Computed values

According to PBE+U, Na₄Ti₃NiO₈ (R3̄m) has a unit cell volume (hexagonal axes, Z = 3) of 520.8 Å³ and a volume per atom of 10.85 Å³.

At the MACE-MPA-0 (machine-learned potential) level, Ag₃AuSe₂ (R3̄m) shows a unit cell volume (hexagonal axes, 18 atoms) of 548.8 Å³.

According to PBEsol, HfPtZn (P6̄2m) has a unit cell volume (9 atoms) of 150.7 Å³.

According to HISS, Sr₃Ca₅As₄ (C2) has a unit cell volume of 717.8 Å³ and a number of atoms in the cell of 24.

At the r²SCANh level, K₄CuCl₅ (C2/m) shows a unit cell volume (Z = 8) of 2473 Å³.

At the r2SCAN level, HfTi2N (Cmmm) shows a unit cell volume of 118.6 Å³, a number of atoms in the cell of 8 and a volume per atom of 14.82 Å³.

According to r²SCAN+rVV10, TaSCl (P31m) has a unit cell volume of 183.3 Å³ and a number of atoms in the cell of 9.

According to PBEsol, MoPd (P4/nmm) has a unit cell volume of 59.32 Å³ and a number of formula units Z of 2.

At the r²SCAN+D3(BJ) level, Ta₂RuCu (P4mm) shows a unit cell volume (Z = 1) of 60.48 Å³ and a volume per atom of 15.12 Å³.

According to rSCAN, Sn₅Ge₄Si (R3m) has a unit cell volume (hexagonal axes) of 864.5 Å³ and a number of formula units Z of 3.

According to PBEsol, Y₃AsS₂ (P3̄m1) has a unit cell volume of 128.9 Å³ and a number of formula units Z of 1.

At the LDA level, BTe (P-3m1) shows a unit cell volume of 81.34 Å³ and a number of formula units Z of 2.